| Crystal | Space group | Theory | Result |
|---|---|---|---|
| ordered InP0.25As0.25Sb0.5 | P-4m2 | hybrid DFT (HSE06) | unit cell volume 246.7 Å³; number of atoms in the cell 8 |
| caesium magnesium chloride (CsMgCl3) | R-3m | DFT-PBEsol | unit cell volume (hexagonal axes, 45 atoms) 1206 Å³ |
| Sr-Ni compound SrNi3 | R-3m | DFT-PBEsol | unit cell volume (hexagonal axes) 211.0 Å³; number of formula units Z 3; volume per atom 17.58 Å³ |
| La-Ag-Mg-In compound LaAgMg4In | P4/mmm | hybrid DFT (HSE06) | unit cell volume 175.4 Å³; number of formula units Z 1; volume per atom 25.05 Å³ |
| cesium sodium thorium fluoride (CsNaThF6) | F-43m | hybrid DFT (HSE06) | unit cell volume (Z = 4) 780.5 Å³; volume per atom 21.68 Å³ |
| SrPbSO6 | P312 | vdW-DF2 | unit cell volume (9 atoms) 130.9 Å³ |
| Y-Cu compound Y2Cu15 | R-3m | DFT (r2SCAN) | unit cell volume (hexagonal axes) 691.6 Å³; number of atoms in the cell 51; volume per atom 13.56 Å³ |
| Li-Gd-Ag compound Li8GdAg | P4mm | DFT (r2SCAN) | unit cell volume 432.2 Å³; number of atoms in the cell 20; volume per atom 21.61 Å³ |
| Mg2HgSeTe2 | P1 | DFT (LDA) | unit cell volume 185.3 Å³; number of atoms in the cell 6 |
| magnesium silicon nitride (MgSiN2) | R-3m | DFT-PBEsol | unit cell volume (hexagonal axes) 101.2 Å³; number of formula units Z 3 |
| double perovskite strontium magnesium tungstate | I4/m | DFT (r2SCAN) | unit cell volume 246.8 Å³; number of atoms in the cell 20; volume per atom 12.34 Å³ |
| Ca-Mg-Au-Sn compound CaMgAu2Sn | I-4m2 | OFR2 | unit cell volume (10 atoms) 224.2 Å³ |
| lanthanum lutetium oxide (LaLu3O6) | Cm | hybrid DFT (HSE06) | unit cell volume (20 atoms) 277.7 Å³ |
| Ti-Nb compound TiNb2 | P63/mmc | PET-OMat-S (machine-learned potential) | unit cell volume 108.9 Å³; number of formula units Z 2 |
| Nb-Zn compound NbZn | P4/mmm | OFR2 | unit cell volume (Z = 1) 31.18 Å³ |
| PtCd5 | Cmmm | DFT-PBEsol | unit cell volume 225.1 Å³; number of atoms in the cell 12; volume per atom 18.76 Å³ |